PET-OMat-S (machine-learned potential) gives Cd4MgBeSe5Te (space group Cm) a unit cell volume (Z = 2) of 675.6 Å³ and a volume per atom of 28.15 Å³.

PET-OMAD-S (machine-learned potential) gives ZnSc3AsTe4 (space group P1) a conventional cell volume of 576.0 Å³ and a number of atoms in the cell of 18.

DFT-PBEsol gives rock-salt SnSb (space group Fm-3m) a volume of the unit cell of 225.4 Å³ and a number of formula units Z of 4.

MS2 predicts that Li2PbSbBi (space group P4mm) has a unit-cell volume of 138.1 Å³ and a number of formula units Z of 1.

PET-OMat-S (machine-learned potential) gives Sr2ZnAgP2 (space group P-6m2) a unit-cell volume (6 atoms) of 140.8 Å³ and a volume per atom of 23.46 Å³.

r²SCAN+rVV10 gives Rb2Hg3Sn2S8 (space group P21/c) a unit cell volume (30 atoms) of 879.3 Å³.

DFT (LDA) predicts that Sc3Ni2Zn (space group P4/mmm) has a unit cell volume of 93.34 Å³ and a number of formula units Z of 1.

MACE-MPA-0 (machine-learned potential) predicts that ScMn2AlC (space group P4/mmm) has a cell volume (5 atoms) of 65.89 Å³ and a volume per atom of 13.18 Å³.

DFT-HSE06 gives ZnThN2 (space group P3m1) a unit cell volume (Z = 1) of 62.12 Å³.

PET-OMAD-S (machine-learned potential) predicts that Nb3Sn (space group Pm-3m) has a volume of the unit cell (Z = 1) of 72.97 Å³.

SevenNet-0 (machine-learned potential) gives CuAgBiO4 (space group P-1) a cell volume of 178.7 Å³ and a number of formula units Z of 2.

DFT-r2SCAN predicts that VPdAu (space group C2) has a unit cell volume (Z = 4) of 185.5 Å³.

DFT-PBE gives W2TiN3 (space group P-6m2) a unit cell volume of 60.45 Å³ and a number of formula units Z of 1.

DFT-PBEsol gives FeIr2Rh2 (space group Cm) (remark: not the ground state) a unit cell volume of 133.1 Å³ and a number of atoms in the cell of 10.

DFT-r2SCAN predicts that ScNbCo2 (space group P4/mmm) has a unit cell volume (Z = 1) of 60.60 Å³ and a volume per atom of 15.15 Å³.

mBEEF predicts that Cs3NiO2 (space group P42/mnm) has a unit cell volume (12 atoms) of 351.9 Å³.

DFT-r2SCAN predicts that Ca3Zn (space group Cmcm) has a unit cell volume of 549.0 Å³ and a number of formula units Z of 4.

MS2 gives MgLaPd2Si (space group I-4m2) a conventional cell volume (10 atoms) of 195.3 Å³.

HISS predicts that Mg2Ti2Pd (space group I4/mmm) has a volume of the conventional unit cell (Z = 2) of 180.1 Å³.

r²SCAN+rVV10 predicts that Bi2CuSbSe5 (space group Pnma) has a volume of the unit cell of 991.8 Å³ and a number of atoms in the cell of 36.

SevenNet-l3i5 (machine-learned potential) gives Si3Ge3N8 (space group Pm) a unit cell volume of 162.6 Å³, a number of formula units Z of 1 and a volume per atom of 11.62 Å³.

DFT-PBEsol predicts that Bi2InO4F (space group C2/m) has a volume of the unit cell (Z = 2) of 222.3 Å³ and a volume per atom of 13.89 Å³.

DFT-r2SCAN predicts that LaZn2GeSb (space group P4/nmm) has a cell volume V (Z = 2) of 224.2 Å³ and a volume per atom of 22.42 Å³.

r²SCAN+rVV10 predicts that MgIn4ON4 (space group Imm2) has a volume of the conventional unit cell of 889.8 Å³, a number of formula units Z of 6 and a volume per atom of 14.83 Å³.